Calculated properties

Compound	Symmetry	Theory	Result
In2GaP3	P3m1	r2SCAN	unit cell volume 286.9 Å³; number of formula units Z 2
Ag13Au2	P-1, #2	r2SCAN	unit cell volume (Z = 1) 259.6 Å³
Sc2GaZn	Fm-3m	PBEsol	unit cell volume (Z = 4) 288.0 Å³; volume per atom 18.00 Å³
TiO2	Fd-3m, #227	r2SCAN-L	unit cell volume (24 atoms) 584.6 Å³; volume per atom 24.36 Å³
Pb7SnSe8	P4/mmm, #123	PET-OMat-S (machine-learned potential)	unit cell volume (16 atoms) 476.4 Å³
SiO2	P6_322, #182	non-SCC DFTB (tight binding)	unit cell volume (12 atoms) 176.8 Å³
HgIn2S4	Fd-3m	PBEsol	unit cell volume (56 atoms) 1286 Å³
KLiPbO2	C2/m	HSE06+D3	unit cell volume (20 atoms) 329.8 Å³; volume per atom 16.49 Å³
Li2NbVS4	P-6m2, #187	r2SCAN	unit cell volume 122.2 Å³; number of formula units Z 1; volume per atom 15.27 Å³
Y5S6	C2/m, #12	PET-OMat-S (machine-learned potential)	unit cell volume 502.9 Å³; number of formula units Z 2
rhombohedral CuFeO2	-	HISS	unit cell volume (hexagonal axes, 12 atoms) 136.0 Å³; volume per atom 11.34 Å³
LiScSi2O6	C2/c	r2SCAN	unit cell volume 441.6 Å³; number of atoms in the cell 40
beta-PbO2	P4_2/mnm, #136	LDA	unit cell volume (6 atoms) 82.41 Å³
MnCl2	C2/m, #12	rev-vdW-DF2	unit cell volume (Z = 2) 132.8 Å³
Zr2NbIn	P4/mmm, #123	r2SCAN	unit cell volume 85.32 Å³; number of atoms in the cell 4
CaPt4In2Sn	R-3m, #166	HSE03	unit cell volume (hexagonal axes) 447.6 Å³; number of formula units Z 3